Calculated properties

We ran MACE-MPA-0 (machine-learned potential) on cubic Fe3ZnS4 (P-43m) (remark: not the ground state) and found that its unit cell volume is 145.0 Å³ and its number of atoms in the cell is 8.

We ran r²SCAN+D4 on NbTeICl2 (P2/c) and found that its unit cell volume is 632.2 Å³, its number of formula units Z is 4 and its volume per atom is 31.61 Å³.

When monoclinic B4P2O11 (Cm) is calculated with DFT-r2SCAN, the cell volume V is 508.6 Å³ and the number of atoms in the cell is 34.

When tetragonal Cu2Nb5 (I4/mmm) is calculated with HSEsol, the volume of the conventional unit cell is 223.3 Å³ and the number of atoms in the cell is 14.